ZrGaGe [Cmcm] was studied in DFT-r2SCAN, where its bulk modulus B_0 equals 112 GPa. Ca3YPt8 [R3m] was studied in DFT-r2SCAN, where its ΔE_f equals -1.06 eV atom⁻¹. Pd8Al2Te [C2/m] was studied in DFT-r2SCAN, where its V_zz(Al) equals 0.62 ×10²¹ V/m², its asymmetry parameter of the electric field gradient at Al equals 0.21, its Al quadrupolar coupling magnitude equals 2.20 MHz, its highest ν_NQR(Al) equals 0.654 MHz, its V_zz(Te) equals 6.01 ×10²¹ V/m² and its asymmetry parameter of the electric field gradient at Te equals 0.65. Ag2HgSiO4 [Fmm2] was studied in HSE06 + spin-orbit coupling, where its Seebeck coefficient S (undoped, DOS scattering, 600 K) equals -918 uV/K and its Seebeck coefficient S (undoped, DOS scattering, 900 K) equals -610 uV/K. FrPuO4 [P4/mmm] was studied in r²SCAN+U, where its convex hull distance ΔE_hull equals 26 meV atom⁻¹ and its calculated density equals 7.75 g cm⁻³. TiPt6Pd [P4/mmm] (+2% biaxial strain in the (001) plane) was studied in MACE-MPA-0 (machine-learned potential), where its lowest zone-center optical phonon frequency (negative if imaginary) equals 79.49 cm-1. Within r²SCAN+U, Rb3MnF7 [P4/mbm] is found to have a Mn–F nearest-neighbor distance of 1.81 Å and a Rb–F nearest-neighbor distance of 2.78 Å. Fe2Ni3Ir [P21/m] was studied in DFT-r2SCAN, where its electronic density of states N(E_F) with SO coupling equals 0.50 per eV per atom and its cohesive energy per atom with spin-orbit coupling (SOC) equals 4.99 eV atom⁻¹. Within r²SCAN+rVV10, Bi3OSe3 [P63/m] is found to have a Bi–O nearest-neighbor distance of 2.21 Å and a Bi–Se nearest-neighbor distance of 2.89 Å. Within r²SCAN+rVV10, LiTlOsCl6 [P-31c] is found to have a DOS effective mass m_d* of the conduction band of 18 m_e, an effective density of states at the conduction band edge at 300 K of 1.9e+21 cm^-3, a separation between the lowest conduction band and the next one of the same spin of 0.00 eV, an effective mass of a hole (m*_h) of 22 m_e, a hole density-of-states effective mass of 13 m_e and a hole effective density of states (Nv) at 300 K of 1.2e+21 cm^-3. Within r²SCAN+rVV10 with HSE06 band edges, the La2BiO2(101)/La2TiO5(100) contact (remark: this method failed a lab check: a barrier's change between two metals on one substrate) is found to have an n-type barrier height of 0.65 eV and a p-type barrier height of 4.45 eV. A neutral Mo-on-Ni antisite defect (Mo_{Ni}) in SrMoNiP2 [I-4m2] (25-atom cell) was studied in DFT-HSE06, where its density of states N(E) averaged over approximately E_F ± 0.4 eV equals 0.373 states/eV per atom. The Be–Ge complex (Be_{Ga}–Ge_{Ga}) in monoclinic gallia was studied in DFT-r2SCAN, where its E_b for Be_{Ga}^{0} + Ge_{Ga}^{+1} → (Be_{Ga}–Ge_{Ga})^{+1} (energy released on pairing) equals 0.10 eV and its E_b for Be_{Ga}^{-1} + Ge_{Ga}^{+1} → (Be_{Ga}–Ge_{Ga})^{0} (energy released on pairing) equals 0.44 eV. Within DFT-r2SCAN, Ga5P4Sb [R3m] is found to have a lowest zone-center optical phonon frequency (negative if imaginary) of 44.23 cm-1. Within DFT-r2SCAN, Sr2ZnSi [Amm2] is found to have a Sr 4d partial density of states at the Fermi level per eV per Sr atom of 0.37, a Zn 3d partial density of states at the Fermi level per eV per Zn atom of 0.007 and a Si 3p partial density of states at the Fermi level per eV per Si atom of 0.37. Positive charge carriers (holes) in LaScGe2O7 [C2] was studied in r²SCAN + spin-orbit coupling, where its thermopower S with 1e+18 carriers/cm³ at 300 K equals 685 uV/K, its thermopower S with 1e+19 carriers/cm³ at 300 K equals 487 uV/K, its thermopower S with 1e+20 carriers/cm³ at 300 K equals 293 uV/K and its thermopower S with 1e+21 carriers/cm³ at 300 K equals 125 uV/K. ScZn2Al [Cmcm] was studied in DFT-r2SCAN, where its optical dielectric constant (real part, 633 nm) equals -5.3 and its ε″(633 nm) equals 20. Within DFT-PBEsol, NaBC [P63/mmc] (-1.5% biaxial strain in the (0001) plane) is found to have a calculated band-gap energy of 0.57 eV. Within r²SCAN+rVV10 with HSE06 band edges, the RbLuS2(0001)/GaAs(111)B interface is found to have a valence band step from GaAs to RbLuS2 of -0.0503 eV and a conduction band step from GaAs to RbLuS2 of 1.88 eV. Within MACE-MPA-0+D3(BJ) (machine-learned potential), rhombohedral erbium oxyfluoride is found to have a lowest zone-center optical phonon frequency (negative if imaginary) of 99.46 cm-1. Within r²SCAN+rVV10, Y6Si2SbSe3 [C2/m] is found to have a bulk modulus B_0 of 73 GPa. Within DFT-r2SCAN, magnesium aluminum oxide (MgAl2O4) [R3m] is found to have a ΔE_f of -3.24 eV atom⁻¹. When MgAl2O4 (Fd-3m) is measured, the formation enthalpy is -2299.1 kJ/mol, or -3.4041 eV/atom (298.15 K, oxide melt solution calorimetry). LaCdSbO [P4/nmm] was studied in DFT-r2SCAN, where its vibrational free energy at 50 K equals 28 meV atom⁻¹, its vibrational free energy at 100 K equals 23 meV atom⁻¹, its vibrational free energy at 200 K equals -1 meV atom⁻¹, its vibrational free energy at 298 K equals -35 meV atom⁻¹, its vibrational free energy at 600 K equals -182 meV atom⁻¹ and its vibrational free energy at 1000 K equals -437 meV atom⁻¹. Within DFT-r2SCAN, L21 Zr2TiAl is found to have a vibrational free energy at 50 K of 32 meV atom⁻¹, a vibrational free energy at 100 K of 28 meV atom⁻¹, a vibrational free energy at 200 K of 10 meV atom⁻¹, a vibrational free energy at 298 K of -19 meV atom⁻¹, a vibrational free energy at 600 K of -150 meV atom⁻¹ and a vibrational free energy at 1000 K of -383 meV atom⁻¹. Ag2ZnCl4 [I-4] was studied in MN15-L, where its calculated band-gap energy equals 2.65 eV. K2PdTe3O12 [R-3m] was studied in DFT-r2SCAN, where its V_zz(K) equals 0.46 ×10²¹ V/m², its asymmetry parameter of the electric field gradient at K equals 0.00, its K quadrupolar coupling magnitude equals 0.671 MHz, its highest ν_NQR(K) equals 0.335 MHz, its V_zz(Te) equals -18.2 ×10²¹ V/m² and its asymmetry parameter of the electric field gradient at Te equals 0.12. Within DFT-r2SCAN, the Ag–Na complex (Ag_{Zn}–Na_{Zn}) in sphalerite (zinc(II) sulfide) is found to have an E_b for Ag_{Zn}^{+1} + Na_{Zn}^{-1} → (Ag_{Zn}–Na_{Zn})^{0} (energy released on pairing) of 0.33 eV, an E_b for Ag_{Zn}^{0} + Na_{Zn}^{-1} → (Ag_{Zn}–Na_{Zn})^{-1} (energy released on pairing) of 0.09 eV and an E_b for Ag_{Zn}^{-1} + Na_{Zn}^{-1} → (Ag_{Zn}–Na_{Zn})^{-2} (energy released on pairing) of -0.48 eV. Ba2ZnO3 [C2/c] was studied in r²SCAN with HSE06 band edges, where its p-type pinning energy E_pin(p) − E_VBM equals 0.46 eV and its n-type doping limit below the CBM equals 0.92 eV. Within DFT-PBEsol, Rb2CaThSe4 [P2/m] is found to have a lowest zone-center optical phonon frequency (negative if imaginary) of 55.48 cm-1, a mean electronic dielectric constant ε_∞ of 5.122 and a directionally averaged long-wavelength refractive index of 2.263. Co7Ga [Fm-3m] was studied in DFT-r2SCAN, where its V_zz(Ga) equals 0.00 ×10²¹ V/m². P-31m Ta2N(11-2-1) on R3m GeTe(11-20) was studied in r²SCAN+rVV10 with HSE06 band edges (remark: this method failed a lab check: a barrier's change between two metals on one substrate), where its n-type barrier height equals 0.58 eV. SnSeO [P31] (+1% biaxial strain in the (0001) plane) was studied in mTASK, where its calculated band-gap energy equals 2.39 eV.